We ran r2SCAN on cubic cobalt diselenide in Pa-3, #205 and found that its orbital-resolved DOS at EF for Co 3d (eV⁻¹ per Co atom) is 0.33 and its orbital-resolved DOS at EF for Se 4p (eV⁻¹ per Se atom) is 0.21.
When orthorhombic SrLaAuTe2Se in Cmcm, #63 is calculated with HSE06 + spin-orbit coupling, the intrinsic carrier concentration ni at T = 900 K is 1.6e+16 per cm³.
When trigonal U2O3 (uranium sesquioxide) in P-3m1, #164 is calculated with r2SCAN+U, the net magnetic moment μ is 0.00 Bohr magnetons per atom.
When La8CuGe5 in I-4 is calculated with r2SCAN, the orbital-resolved DOS at EF for La 5d (eV⁻¹ per La atom) is 0.86, the orbital-resolved DOS at EF for La 4f (eV⁻¹ per La atom) is 0.069, the orbital-resolved DOS at EF for Cu 3d (eV⁻¹ per Cu atom) is 0.043, the orbital-resolved DOS at EF for Ge 4s (eV⁻¹ per Ge atom) is 0.014 and the orbital-resolved DOS at EF for Ge 4p (eV⁻¹ per Ge atom) is 0.17.